According to LDA, Pb2CdSn3S6 in C2/m (remark: doubtful: the gap is so narrow that the bands may be inverted) has a mean electron mass of 0.15 electron masses.
According to LAK, Li₂MgCl₄ in Cmmm, no. 65 has a mean electron mass of 0.41 electron masses.
According to r²SCAN, Sc2InSbO6 in R3 has a mean electron mass of 1.81 electron masses.
According to LDA, C₆H₄ClNO₂ in P-1, no. 2 (P = 3 GPa) has a mean electron mass of 1.21 electron masses.
According to r2SCAN+rVV10, CrSCl in Pmmn, no. 59 has a mean electron mass of 0.57 electron masses.
According to HSE06, HfSiO4 in Cmmm (-1.2% biaxial strain in the (010) plane) has a mean electron mass of 0.56 electron masses.
At the r2SCAN+rVV10 level, Fr₂NaBiBr₆ in Fm-3m, no. 225 shows a mean electron mass of 0.47 electron masses.
According to r2SCAN+rVV10, KTl2I3 in Immm has a mean electron mass of 0.46 electron masses.